First-principles data

LaPd3Pt2 [P6/mmm, #191] by r2SCAN -> unit cell volume (Z = 1) 111.4 Å³
rubidium hydroxide [Cmc21, #36] by r2SCAN -> unit cell volume (12 atoms) 188.5 Å³